Formula & Space group & Theory & Result \\
\hline
Co$_{4}$Fe & I4/m, no. 87 & DFT-PBEsol & current weighted mean free path at 300 K 44 nm; currents spin polarisation towards the majority 96 % \\
Be$_{13}$Eu & Fm$\bar{3}$c, no. 226 & DFT-PBEsol & current weighted mean free path at 300 K 17 nm; currents spin polarisation towards the majority -2 % \\
SnMn$_{3}$Ge$_{2}$ & P6/mmm, no. 191 & DFT-PBEsol & current weighted mean free path at 300 K 3.9 nm; size of the currents spin polarisation 0.0 % \\
PuGe$_{3}$ & Pm$\bar{3}$m, no. 221 & DFT-PBEsol & current weighted mean free path at 300 K 3.4 nm; size of the currents spin polarisation 0.0 % \\